First-principles data

At the HSE06 level, interstitial Cl in amorphous Zr2Al2O7 (mean over sites) (remark: this method missed its lab check; a learned potential made the glass; only 2 of 6 sites gave a value) shows a vertical level above valence band (charge +1 to 0) of 4.74 eV and a vertical level below conduction band (charge +1 to 0) of 0.28 eV. According to HSE06, P replacing O in amorphous O0.6Ga0.4 (arithmetic mean over sites) (remark: this method missed its lab check; a learned potential made the glass) has a vertical level above valence band (charge 0 to +1) of 0.51 eV, a vertical level below conduction band (charge 0 to +1) of 3.24 eV, a vertical level above valence band (charge -1 to 0) of 1.17 eV and a vertical level below conduction band (charge -1 to 0) of 2.58 eV. According to HSE06, Cd replacing Hf in amorphous O0.6667Hf0.3333 (arithmetic mean over sites) (remark: this method missed its lab check; a learned potential made the glass; only 3 of 6 sites gave a value) has a vertical level above valence band (charge -2 to -1) of 0.23 eV and a vertical level below conduction band (charge -2 to -1) of 5.41 eV. At the HSE06 level, Ir on Zr's site in amorphous ZrO2 (mean over sites) (remark: this method missed its lab check; a learned potential made the glass) shows a vertical level above valence band (charge -1 to 0) of 1.39 eV, a vertical level below conduction band (charge -1 to 0) of 3.82 eV, a vertical level above valence band (charge -2 to -1) of 2.03 eV, a vertical level below conduction band (charge -2 to -1) of 3.18 eV, a vertical level above valence band (charge -2 to -3) of 4.76 eV and a vertical level below conduction band (charge -2 to -3) of 0.44 eV.